Simulation summary

With DFT-LDA, we obtain for orthorhombic Nb1 Ru2 Ta1 (Imma) (remark: doubtful: it includes the strain energy of another functional's geometry) an energy relative to the composition-weighted average of TaRu and NbRu in their Cmmm forms of 0.058 meV per atom.